Simulation summary

When CsTlCdCl4 (#11) is calculated with r²SCAN+rVV10, the unit-cell volume is 446.0 Å³ and the number of atoms in the cell is 14.
When RhTe6Br3 (#167) is calculated with HSE06+D3, the unit-cell volume (hexagonal axes, 60 atoms) is 1727 Å³.
When NaLaSn2O6 (#146) is calculated with PBEsol, the unit-cell volume (hexagonal axes, Z = 3) is 384.9 Å³.
We ran r²SCAN0 on ThOS (P4/nmm) and found that its unit-cell volume (Z = 2) is 106.1 Å³.
When Ca3Cu4Sn4 (#71) is calculated with r2SCAN, the unit-cell volume (Z = 2) is 471.0 Å³.
We ran r2SCAN on ordered NbAs0.5P0.5 (#9) and found that its unit-cell volume (32 atoms) is 535.4 Å³ and its volume per atom is 16.73 Å³.
When cubic GeSe is calculated with SCAN, the unit-cell volume (Z = 4) is 175.8 Å³.
When Mg2Au2Ag3 (#12) is calculated with MACE-MPA-0 (machine-learned potential), the unit-cell volume (Z = 2) is 252.7 Å³.
When Fe2Pt5 (#15) is calculated with r2SCAN, the unit-cell volume is 410.5 Å³ and the number of formula units Z is 4.
When Hf2Po (C2/m) is calculated with r2SCAN, the unit-cell volume is 1983 Å³, the number of atoms in the cell is 72 and the volume per atom is 27.54 Å³.
We ran r2SCAN on ZrNi4Cu (#216) and found that its unit-cell volume (24 atoms) is 296.0 Å³.
When SnHfTa2S8 (P2/m) is calculated with r²SCAN+D3(BJ), the unit-cell volume is 256.2 Å³ and the number of atoms in the cell is 12.
When ScMo2Cr (#10) is calculated with PBE, the unit-cell volume (Z = 1) is 63.22 Å³ and the volume per atom is 15.80 Å³.
When Ca2ThSi6 (#164) is calculated with r2SCAN, the unit-cell volume is 201.1 Å³ and the number of atoms in the cell is 9.
When ScAg2 (#139) is calculated with HSE06, the unit-cell volume (6 atoms) is 113.2 Å³ and the volume per atom is 18.87 Å³.
We ran HSEsol on ordered ZnTe0.5S0.5 (#122) and found that its unit-cell volume is 372.0 Å³, its number of atoms in the cell is 16 and its volume per atom is 23.25 Å³.
When K2NiPdCl6 (Fm-3m) is calculated with r²SCAN+U+rVV10, the unit-cell volume (Z = 4) is 918.8 Å³.
When Ti4IrAg3 (#123) is calculated with PBEsol, the unit-cell volume is 129.6 Å³ and the number of atoms in the cell is 8.
When NiInSn (F-43m) is calculated with r2SCAN, the unit-cell volume (12 atoms) is 234.8 Å³.
When Ti2ReB2 (P4/mbm) is calculated with r2SCAN, the unit-cell volume is 111.2 Å³ and the number of formula units Z is 2.
When Ba2Ga4Te5Se3 (#6) is calculated with HSE06, the unit-cell volume is 470.6 Å³ and the number of formula units Z is 1.
When CrFeSeTe (#156) is calculated with MACE-MPA-0 (machine-learned potential), the unit-cell volume (4 atoms) is 77.54 Å³ and the volume per atom is 19.38 Å³.
We ran r2SCAN on Zr5Sc3Fe2Co6 (#5) and found that its unit-cell volume (Z = 2) is 512.8 Å³.
We ran r²SCAN+rVV10 on SrInBi2 (#123) and found that its unit-cell volume is 122.4 Å³ and its number of atoms in the cell is 4.
When MgIr4Zn2Ga (#123) is calculated with BLYP, the unit-cell volume (Z = 1) is 120.1 Å³ and the volume per atom is 15.01 Å³.
We ran r2SCAN on In3Al3As2Sb4 (#156) and found that its unit-cell volume is 360.1 Å³ and its number of formula units Z is 1.
We ran r2SCAN on SrGaF5 (#71) and found that its unit-cell volume is 222.3 Å³ and its number of formula units Z is 2.
When double perovskite Ba2CuWO6 is calculated with PBE, the unit-cell volume is 278.2 Å³ and the number of atoms in the cell is 20.
When HfPdCu (#129) is calculated with HSE06, the unit-cell volume (Z = 2) is 97.16 Å³ and the volume per atom is 16.19 Å³.
We ran r2SCAN on trigonal Te (P3121) and found that its unit-cell volume is 107.1 Å³, its number of atoms in the cell is 3 and its volume per atom is 35.70 Å³.
When hcp Al (#194) is calculated with MACE-MPA-0 (machine-learned potential), the unit-cell volume is 32.92 Å³ and the number of atoms in the cell is 2.
When MgPb3S3Se (#160) is calculated with HSE06, the unit-cell volume (hexagonal axes, 24 atoms) is 598.1 Å³.